PET-OMat-S (machine-learned potential) gives BaZnS2 in R-3m a unit cell volume (hexagonal axes, Z = 3) of 455.6 Å³. LDA gives Mo in Fd-3m a unit cell volume of 375.1 Å³ and a number of atoms in the cell of 24. SevenNet-0 (machine-learned potential) predicts that ZrVGe in I4/mmm has a volume of the conventional unit cell (Z = 4) of 205.2 Å³ and a volume per atom of 17.10 Å³. PBE predicts that WTiV2O8 in Pm has a conventional cell volume (Z = 1) of 128.4 Å³. r²SCAN predicts that CdHfRh4Zn2 in P4/mmm has a unit cell volume (8 atoms) of 119.0 Å³. r²SCAN predicts that ordered SrMg1.5Cd0.5SbBi in Cm has a cell volume (20 atoms) of 625.6 Å³ and a volume per atom of 31.28 Å³. PET-MAD-S 1.6 (machine-learned potential) gives Li2RaSnSe4 in I-42m a unit cell volume of 461.2 Å³ and a number of atoms in the cell of 16. PBEsol gives LaPb2TaO6 in Fm-3m a unit-cell volume of 631.7 Å³ and a number of atoms in the cell of 40.